Computed values

Task: estimate the DFT (r2SCAN) result for ScSi2NbO8 (I-4m2, no. 119).
Answer: cell volume 249.1 Å³, number of formula units Z 2 and volume per atom 10.38 Å³